Computed values

Crystal  Symmetry  Case  Method  Remark  Result
KTaO3/BaTiO3 (substrate: SrTiO3(001))  -  -  a dielectric-dependent hybrid+SOC  -  VBO (KTaO3 − BaTiO3) -0.541 eV; computed band gap of KTaO3 3.854 eV; computed band gap of BaTiO3 3.203 eV
Co5Si  Cmmm  -  HSE06 hybrid DFT  -  electronic density of states near the Fermi level (within about 0.2 eV) 0.288 states/eV per atom; spin polarisation near the Fermi level -9.46 %; max. atomic spin moment m_s 1.877 Bohr magnetons
ordered Hf0.5Zr0.5GeO4  Cmmm  -  GGA-PBEsol  -  lowest ω_opt(Γ) (< 0 if imaginary) 65.11 cm⁻¹; ⟨ε_∞⟩ 4.866; long-wavelength refractive index n_∞ averaged over polarisation directions 2.206
V3NiIr2Ga2Al  Amm2  -  r2SCAN meta-GGA  -  unscreened plasma frequency 1.62 eV; r.m.s. Fermi speed 1.85 ×10⁵ m/s; resistivity–mean free path product (ρλ) 36.7 ×10⁻¹⁶ Ω m²; smallest principal plasma frequency 1.13 eV; ω_p,max 2.15 eV; ρλ product along the best axis 23.3 ×10⁻¹⁶ Ω m²
Cs2NaInBr4  P2/m  -  r2SCAN+rVV10 shifted to the HSE06 gap  -  zero-frequency electronic refractive index 1.82; electronic contribution to the dielectric constant 3.31; real refractive index (589 nm) 1.88; long-wavelength birefringence 0.020; birefringence Δn at 589 nm 0.017; Abbe number 18
La4PTe2Se  P2/m  -  r2SCAN+rVV10  -  worst-axis resistivity scaling figure of merit ρ_0 × λ 41.4 ×10⁻¹⁶ Ω m²
GaSCl  P2_1/m  -  HSE06+D3  -  lowest ω_opt(Γ) (< 0 if imaginary) 59.93 cm⁻¹
Nd3RuO7  Amm2  -  r2SCAN meta-GGA  4f levels left out  energy above the convex hull 0.0 meV atom⁻¹; D_calc 6.97 g/cm³; total moment (4f moments not included) 0.00 μB per formula unit
Ba2RhOF6  Cc  -  r2SCAN meta-GGA  -  average Bader volume of Ba 23.0 Å³; average Bader volume of Rh 10.8 Å³; average Bader volume of O 12.0 Å³; average Bader volume of F 14.2 Å³
Ti3TeSe  Cmcm  on the lattice of V3TeSe  OFR2  doubtful  electronic density of states near the Fermi level (within about 0.2 eV) 0.537 states/eV per atom
BaTa2N4  Cc  -  r2SCAN meta-GGA  -  bulk modulus divided by modulus of rigidity 1.93; longitudinal sound velocity 3.04 km s⁻¹; transverse elastic wave velocity v_t 1.68 km s⁻¹; average sound velocity 1.88 km s⁻¹; characteristic Debye temperature Θ 208 K; κ_ph,min 0.49 W/(m·K)
SrBi4Fe5O15  P1  -  r2SCAN+U  -  CBM effective mass 1.70 m_0
NiIrAu  P4/nmm  -  r2SCAN meta-GGA  -  antiferromagnetic-to-paramagnetic transition temperature 223 K; T_MF 294 K; Θ_CW 217 K; magnon bandwidth W 471 meV
ordered CdSn0.5Si0.5P2  I-4  Bi_Sn  the study of a defect (r2SCAN, along one configuration coordinate)  -  full width at half maximum of the defect emission at 300 K 0.25 eV; defect electron-phonon coupling strength (Huang-Rhys S) 4.7
ordered CaTe0.8Se0.2  Immm  holes  HSE06+SOC  -  Seebeck coefficient S at T = 300 K and doping concentration 1e+18 cm⁻³ 387 μV K⁻¹; Seebeck coefficient S at T = 300 K and doping concentration 1e+19 cm⁻³ 206 μV K⁻¹; Seebeck coefficient S at T = 300 K and doping concentration 1e+20 cm⁻³ 92 μV K⁻¹; Seebeck coefficient S at T = 300 K and doping concentration 1e+21 cm⁻³ 21 μV K⁻¹
CrN  I4_1md  -  r2SCAN meta-GGA  The state that began with all its spins parallel has moments of quite other sizes, and lies 47 meV per spin above this order in r2SCAN, which is far less than in the model. So its spins don't follow the model, and none of these values can be relied on  Θ_CW -614 K
Ag2HgNpO6  P-1  -  r2SCAN meta-GGA  -  magnetization M 0.0 Bohr magnetons per atom
Zn7CoTe8  P-4m2  -  Boltzmann equation in r2SCAN+rVV10  -  mean ratio of phonon line width to phonon frequency at 300 K (DFT-BTE, r2SCAN) 0.99 %
K2BaCdAs2  Pmc2_1  -  r2SCAN+rVV10  -  K 3p electron count per atom (filled states) 6.0; DOS-weighted average of E − E_VBM over occupied K 3p states -14.81 eV; Ba 5p electron count per atom (filled states) 6.0; DOS-weighted average of E − E_VBM over occupied Ba 5p states -12.99 eV; Cd 4d electron count per atom (filled states) 10; DOS-weighted average of E − E_VBM over occupied Cd 4d states -8.43 eV
Cu5AgAu6  Immm  -  r2SCAN meta-GGA  -  stiffness coefficient c44 60.1 GPa; stiffness coefficient c55 17.9 GPa; stiffness coefficient c66 60.7 GPa
CsYbI3  Pnma  -  r2SCAN+rVV10  -  Yb–I nearest-neighbor distance 3.08 angstrom; Cs–I nearest-neighbor distance 3.82 angstrom
CuNb2CS2  P3m1  -  r2SCAN meta-GGA  -  G-modulus 76.8 GPa; modulus of elasticity in tension 199 GPa; Poisson's ratio 0.30; D_calc 6.13 g/cm³; incompressibility K 163 GPa; A^U 0.12
cubic inverse perovskite Ca3SiO  -  -  HSE06 hybrid DFT  -  electronic contribution to the dielectric constant 12.6; refractive index n 3.55; birefringence δ 0.000; normal-incidence reflectance below the band gap 0.314; electronic polarizability 19.6 Å³ per formula unit
IrCo3  Imm2  under biaxial strain of -1.6% in the (001) plane  HSE06 hybrid DFT  -  computed band gap 0.0 eV
Zn2SiO4  I-42m  -  AM05  -  lowest ω_opt(Γ) (< 0 if imaginary) 145.5 cm⁻¹
Fe5Co3  Imm2  -  r2SCAN meta-GGA  -  net magnetization 2.46 T; spin polarisation at the Fermi level -29 %
NiPt3Si8  Pm-3m  -  AM05  -  computed band gap 0.0 eV
HgInSBr  P3m1  -  r2SCAN+rVV10  -  CBM effective mass 0.21 m_0
C34H28Cl4Cu2N2O8  P-1  -  r2SCAN+rVV10 shifted to the HSE06 gap  -  E_onset (direct absorption, α = 1/μm) 4.54 eV; computed offset of the absorption onset above the band gap 0.53 eV; E_onset (direct absorption, α = 10/μm) 5.20 eV; direct contribution to the absorption coefficient at 589 nm 0.00 per μm; photovoltaic efficiency limit of a 0.5 μm film from direct optical transitions 0.0 %
antiperovskite Co3CuN  -  -  r2SCAN+SOC  -  electronic density of states near the Fermi level (within about 0.2 eV) 0.386 states/eV per atom; max. atomic spin moment m_s 1.666 Bohr magnetons; maximum magnitude of the site-projected orbital moment 0.093 Bohr magnetons
Ti5MnIr6  Immm  -  r2SCAN meta-GGA  -  logarithmic volume derivative of the magnetic moment 0.61; incompressibility K 234 GPa
Bi3AsS2Te4  R3m  -  PET-OMat-S+D3(BJ) (machine-learned potential)  without LO-TO splitting  top zone-centre optical mode 220 cm⁻¹